{"formula": "Ta7Cu10Ga34", "sg": "Cmmm", "xc": "DFT (r2SCAN)", "energy above the convex hull [meV atom⁻¹]": 0.0, "cohesion energy [eV/atom]": 3.92, "electronic DOS g(EF) [per eV per atom]": 0.22, "Sommerfeld constant without mass enhancement [mJ/(mol K²)]": 27.0, "D_calc [g/cm3]": 8.72, "SOC-corrected formation energy [eV/atom]": -0.171}
{"formula": "Sc3TaNb2C6", "sg": "C2/m", "xc": "DFT (r2SCAN)", "energy above the convex hull [meV atom⁻¹]": 1, "cohesion energy [eV/atom]": 7.32, "electronic DOS g(EF) [per eV per atom]": 0.13, "Sommerfeld constant without mass enhancement [mJ/(mol K²)]": 3.6, "D_calc [g/cm3]": 6.76, "SOC-corrected formation energy [eV/atom]": -0.773}
{"formula": "Ba3Au2Zn", "sg": "P4/mmm", "xc": "DFT (r2SCAN)", "energy above the convex hull [meV atom⁻¹]": 42, "cohesion energy [eV/atom]": 2.96, "electronic DOS g(EF) [per eV per atom]": 0.87, "Sommerfeld constant without mass enhancement [mJ/(mol K²)]": 12.30, "D_calc [g/cm3]": 7.42, "SOC-corrected formation energy [eV/atom]": -0.545}
{"formula": "Ni3InSnS2", "sg": "R-3m", "xc": "PBEsol+DMFT", "electronic specific heat coefficient [mJ/(mol K²)]": 7.385}
{"formula": "CaNi2TeO6", "sg": "R3", "xc": "r²SCAN+U", "heat capacity at constant volume (50 K) [J/(mol K)]": 20, "heat capacity at constant volume (100 K) [J/(mol K)]": 70, "heat capacity at constant volume (200 K) [J/(mol K)]": 148, "heat capacity at constant volume (298 K) [J/(mol K)]": 189, "heat capacity at constant volume (600 K) [J/(mol K)]": 231, "heat capacity at constant volume (1000 K) [J/(mol K)]": 242}
{"formula": "perovskite LuGaO3", "sg": "Pnma", "xc": "DFT (r2SCAN)", "S_vib at 50 K [J/(mol K)]": 7.0, "S_vib at 100 K [J/(mol K)]": 25.0, "S_vib at 200 K [J/(mol K)]": 65.0, "S_vib at 298 K [J/(mol K)]": 100.0, "S_vib at 600 K [J/(mol K)]": 176.0, "S_vib at 1000 K [J/(mol K)]": 237.0}
{"formula": "Re4Al3", "sg": "I4/mmm", "xc": "r²SCAN, harmonic, at constant volume", "harmonic vibrational heat capacity at 298 K calculated with r2SCAN [J/(mol K)]": 154.7}
{"formula": "Na2AgSnCl6", "sg": "R3", "xc": "r²SCAN+rVV10", "energy above the convex hull [meV atom⁻¹]": 67, "cohesion energy [eV/atom]": 3.11, "electronic DOS g(EF) [per eV per atom]": 0.29, "Sommerfeld constant without mass enhancement [mJ/(mol K²)]": 6.8, "D_calc [g/cm3]": 3.24, "SOC-corrected formation energy [eV/atom]": -1.426}